Simulation summary

r2SCAN run on Ni₅Mn (P-62m) finished: states at the Fermi level = 0.93 per eV per atom
r2SCAN run on Au₂La₂Sr (P4/mbm) finished: states at the Fermi level = 1.21 per eV per atom
r2SCAN run on Sn₄Ga₃AgSr₂ (P-4m2) finished: states at the Fermi level = 0.28 per eV per atom
r2SCAN run on ZnNi (C2/m) finished: states at the Fermi level = 0.47 per eV per atom
r2SCAN run on AlAu₄Ti (Cmmm) finished: states at the Fermi level = 0.22 per eV per atom
r2SCAN run on U₃NaK₄O₁₂ (Im-3m) finished: states at the Fermi level = 0.52 per eV per atom
r2SCAN run on Ti8C3N (P63mc) finished: states at the Fermi level = 0.58 per eV per atom
r2SCAN run on ZnPd₃Ca₂Ge₄ (P-4m2) finished: states at the Fermi level = 0.41 per eV per atom
r2SCAN run on PdScY (Pnma) finished: states at the Fermi level = 1.06 per eV per atom
r2SCAN+rVV10 run on CrAgTe₄ (P2/m) finished: states at the Fermi level = 0.29 per eV per atom
r2SCAN run on Hf4Ni15Sn (P4/mmm) finished: states at the Fermi level = 0.094 per eV per atom